Computed values

compound & space group & theory & result \\
\hline
half-Heusler YNiBi & F-43m & r2SCAN & isochoric molar heat capacity at 50 K 27.6 J/(mol K); isochoric molar heat capacity at 100 K 54.9 J/(mol K); isochoric molar heat capacity at 200 K 69.0 J/(mol K); isochoric molar heat capacity at 298 K 72.0 J/(mol K); isochoric molar heat capacity at 600 K 74.1 J/(mol K); isochoric molar heat capacity at 1000 K 74.7 J/(mol K) \\
cubic Ba3 In2 O11 Zn5 & F-43m & r2SCAN & isochoric molar heat capacity at 50 K 101 J/(mol K); isochoric molar heat capacity at 100 K 225 J/(mol K); isochoric molar heat capacity at 200 K 370 J/(mol K); isochoric molar heat capacity at 298 K 437 J/(mol K); isochoric molar heat capacity at 600 K 498 J/(mol K); isochoric molar heat capacity at 1000 K 514 J/(mol K) \\
tetragonal In1 Zn8 & I4/mmm & r2SCAN & energy above hull (E$_{hull}$) 74 meV per atom; E$_{coh}$ 1.50 eV/atom; density of states at the Fermi energy 0.28 per eV per atom; bare Sommerfeld coefficient 5.94 mJ/(mol K²); calculated density 7.53 g/cm³ \\
tetragonal La4 N1 S3 & I4/mmm & r2SCAN & energy above hull (E$_{hull}$) 79 meV per atom; E$_{coh}$ 5.81 eV/atom; density of states at the Fermi energy 0.45 per eV per atom; bare Sommerfeld coefficient 8.40 mJ/(mol K²); calculated density 5.76 g/cm³ \\
TaMo2B3O12 & I41/amd & r2SCAN+U, quasi-harmonic to first order, at constant pressure, with the electrons' part, if any & isobaric heat capacity Cp at 300 K from r2SCAN with a Hubbard U correction 268 J/(mol K) \\
LaCo2Ga9 & P6/mmm & r2SCAN & energy above hull (E$_{hull}$) 41 meV per atom; E$_{coh}$ 3.56 eV/atom; density of states at the Fermi energy 0.29 per eV per atom; bare Sommerfeld coefficient 8.3 mJ/(mol K²); calculated density 7.26 g/cm³ \\
Ru2Ni3 & Immm & PBEsol+DMFT & Sommerfeld coefficient γ 20.320 mJ/(mol K²) \\
La3Ni4 & Cmcm & r2SCAN & energy above hull (E$_{hull}$) 5 meV per atom; E$_{coh}$ 4.61 eV/atom; density of states at the Fermi energy 0.70 per eV per atom; bare Sommerfeld coefficient 11.48 mJ/(mol K²); calculated density 7.71 g/cm³ \\